Calculated properties

AgH<sub>4</sub>C<sub>2</sub>N<sub>3</sub>Te<sub>2</sub> (P2<sub>1</sub>/c)
functional: SevenNet-0+D3(BJ) (machine-learned potential)
remark: doubtful: it relaxed to a cell whose proportions differ from the given one's by over 8%
volume of the conventional unit cell: 695.8 Å³
number of atoms in the cell: 48

orthorhombic Li<sub>3</sub>CrF<sub>6</sub>
functional: r2SCAN+U
conventional cell volume: 395.6 Å³
number of formula units Z: 4

Mg3Pd2Ga (Fd-3m)
functional: r2SCAN meta-GGA
volume of the unit cell (Z = 16): 1662 Å³

Ta<sub>3</sub>MoW<sub>4</sub> (P4/mmm)
functional: HSE06 hybrid DFT
cell volume V: 131.6 Å³
number of atoms in the cell: 8
volume per atom: 16.45 Å³

ordered FeSi<sub>0.75</sub>Ge<sub>1.25</sub> (C2)
functional: optPBE-vdW
unit cell volume (24 atoms): 392.4 Å³

RbMg<sub>4</sub>Sb<sub>3</sub> (P4/mmm)
functional: SevenNet-0 (machine-learned potential)
unit cell volume (Z = 1): 256.7 Å³

W<sub>3</sub>TiC<sub>2</sub>Si<sub>2</sub> (P3m1)
functional: r2SCAN meta-GGA
volume of the conventional unit cell (8 atoms): 102.4 Å³

NaTa<sub>2</sub>Si<sub>2</sub>O<sub>8</sub>(PO<sub>4</sub>) (Cc)
functional: r2SCAN meta-GGA
cell volume V (Z = 4): 990.0 Å³

RbCsPdC<sub>2</sub> (P3m1)
functional: DFT-LDA
conventional cell volume: 128.3 Å³
number of atoms in the cell: 5
volume per atom: 25.65 Å³

CuRu<sub>4</sub>Ni<sub>3</sub> (P2/m)
functional: r2SCAN+rVV10
unit cell volume: 97.64 Å³
number of atoms in the cell: 8

Ca<sub>2</sub>CuIn (P6<sub>3</sub>/m)
functional: r2SCAN meta-GGA
unit cell volume (24 atoms): 678.7 Å³

Hf<sub>2</sub>AuIn (I4/mmm)
functional: r2SCAN meta-GGA
cell volume: 159.7 Å³
number of formula units Z: 2

K<sub>4</sub>Cu<sub>3</sub>O<sub>2</sub>(BO<sub>3</sub>) (Pmmn)
functional: r2SCAN+U
volume of the conventional unit cell: 943.8 Å³
number of formula units Z: 4
volume per atom: 18.15 Å³

CsPdAlF<sub>6</sub> (Pnma)
functional: r2SCAN meta-GGA
cell volume V (Z = 4): 554.4 Å³
volume per atom: 15.40 Å³

K<sub>4</sub>Ce<sub>3</sub>PaS<sub>8</sub> (R-3m)
functional: r2SCAN+rVV10
unit cell volume (hexagonal axes): 1320 Å³
number of atoms in the cell: 48

Si2Se (Cmcm)
functional: r2SCANh
conventional cell volume: 282.6 Å³
number of formula units Z: 4

BaPb<sub>2</sub> (P-3m1)
functional: SG4
volume of the unit cell (Z = 1): 108.6 Å³

W<sub>4</sub>Mo (C2/m)
functional: r2SCAN meta-GGA
cell volume V: 158.6 Å³
number of formula units Z: 2

B1 O3 Tl1 Zn1 (P1̄, no. 2)
functional: r2SCAN meta-GGA
unit-cell volume: 192.5 Å³
number of atoms in the cell: 12

ordered MgSi<sub>0.5</sub>Ge<sub>0.5</sub>As<sub>2</sub> (I-4)
functional: DFT (PBEsol)
volume of the conventional unit cell: 384.2 Å³
number of atoms in the cell: 16

Ca<sub>4</sub>IBr<sub>7</sub> (Cm)
functional: AM05
conventional cell volume: 820.0 Å³
number of formula units Z: 2

Ba<sub>2</sub>TiS<sub>4</sub> (P2<sub>1</sub>/c)
functional: r2SCAN+rVV10
volume of the conventional unit cell: 770.3 Å³
number of atoms in the cell: 28

Hf<sub>3</sub>Pd<sub>5</sub>In (P4/nmm)
functional: r2SCAN meta-GGA
unit-cell volume (Z = 2): 316.4 Å³

MnRhCoAl (P42/mmc)
functional: DFT-LDA
conventional cell volume (Z = 2): 95.49 Å³

Rh4SnSb (Cmcm)
functional: r2SCAN meta-GGA
unit-cell volume (24 atoms): 382.8 Å³

PbHg<sub>2</sub>MgTe<sub>4</sub> (I-4)
functional: PET-MAD-S 1.6 (machine-learned potential)
cell volume: 608.2 Å³
number of atoms in the cell: 16

SrMn<sub>2</sub>Cl<sub>6</sub> (P-31m)
functional: BEEF-vdW
cell volume: 242.7 Å³
number of atoms in the cell: 9
volume per atom: 26.96 Å³

Ba<sub>2</sub>Co(BO<sub>3</sub>)<sub>2</sub> (C2/m)
functional: r2SCAN+U
unit cell volume (Z = 4): 589.2 Å³

gallium orthophosphate (I-4)
functional: DFT (PBEsol)
unit cell volume: 168.6 Å³
number of formula units Z: 2

KC<sub>4</sub>O<sub>3</sub>N<sub>2</sub>H<sub>4</sub>I (P2<sub>1</sub>/c)
functional: r2SCAN meta-GGA
unit cell volume (Z = 4): 871.2 Å³

GaAlO<sub>3</sub> (Cm)
functional: DFT (PBEsol)
conventional cell volume (20 atoms): 200.0 Å³

cobalt antimonate (P4<sub>2</sub>/mnm)
functional: DFT (PBEsol)
unit cell volume: 203.8 Å³
number of atoms in the cell: 18